K2Te(110)/CsCl(110) interface by r2SCAN+rVV10 => separation work 0.447 J m⁻², minimum interfacial distance 3.29 Å, interface dipole barrier 0.987 eV